DFT results

rocksalt LaP, interstitial H atom by r2SCAN+rVV10 with HSE06 band edges => (+/0) defect level above the top of the valence band 0.12 eV, (+/0) defect level below the bottom of the conduction band 0.00 eV
rhombohedral YOF, interstitial Fe atom by hybrid DFT (HSE06) (remark: further charges may be stable) => (+/0) defect level above the top of the valence band 5.88 eV, (+/0) defect level below the bottom of the conduction band 0.76 eV
MgSiAsP in I2_12_12_1, Fe dopant on a Mg site by hybrid DFT (HSE06) => (+/0) defect level above the top of the valence band 0.07 eV, (+/0) defect level below the bottom of the conduction band 1.82 eV
AgInS2 in Pna2_1, Sn dopant on an In site by DD-RSH-CAM (remark: further charges may be stable) => (+/−) defect level above the top of the valence band 2.01 eV, (+/−) defect level below the bottom of the conduction band 0.10 eV
BaGe4O9 in P321, Ge self-interstitial by r2SCAN with HSE06 band edges (remark: further charges may be stable; The perfect crystal gains by a distortion that a defect or a carrier set off in another calculation, so it is probably unstable at 0 K, and these numbers are for the undistorted form) => (4+/2+) defect level above the top of the valence band 2.12 eV, (4+/2+) defect level below the bottom of the conduction band 3.08 eV, (2+/0) defect level above the top of the valence band 4.09 eV, (2+/0) defect level below the bottom of the conduction band 1.11 eV
Ba4AgAuO6 in Cmcm, O vacancy, site 8f at 0 0.27 0.61 by DD-RSH-CAM (remark: further charges may be stable) => (+/0) defect level above the top of the valence band 1.52 eV, (+/0) defect level below the bottom of the conduction band 2.42 eV
CdZn3Te4 in P-43m, Li dopant on a Zn site by r2SCAN+rVV10 with HSE06 band edges => (0/−) defect level above the top of the valence band 0.08 eV, (0/−) defect level below the bottom of the conduction band 1.96 eV
cristobalite-type BAsO4 in I-4, Be dopant on a B site by DD-RSH-CAM => (0/−) defect level above the top of the valence band 2.96 eV, (0/−) defect level below the bottom of the conduction band 6.58 eV
Sr2GeO4 in P2_1/c, Ge self-interstitial by r2SCAN with HSE06 band edges (remark: further charges may be stable) => (4+/2+) defect level above the top of the valence band 2.42 eV, (4+/2+) defect level below the bottom of the conduction band 3.10 eV, (2+/0) defect level above the top of the valence band 3.35 eV, (2+/0) defect level below the bottom of the conduction band 2.17 eV, (0/2−) defect level above the top of the valence band 4.45 eV, (0/2−) defect level below the bottom of the conduction band 1.07 eV
β-Y2Si2O7, O vacancy, site 2c at 0 0 0.5 by DD-RSH-CAM (remark: further charges may be stable) => (2+/0) defect level above the top of the valence band 5.85 eV, (2+/0) defect level below the bottom of the conduction band 2.79 eV
RbAuSe in Cmcm, Rb vacancy by r2SCAN+rVV10 with HSE06 band edges (remark: further charges may be stable) => (0/−) defect level above the top of the valence band 0.40 eV, (0/−) defect level below the bottom of the conduction band 2.26 eV
M'-YTaO4 in P2/c, O self-interstitial by hybrid DFT (HSE06) (remark: further charges may be stable) => (2+/0) defect level above the top of the valence band 0.78 eV, (2+/0) defect level below the bottom of the conduction band 4.90 eV, (0/2−) defect level above the top of the valence band 2.70 eV, (0/2−) defect level below the bottom of the conduction band 2.98 eV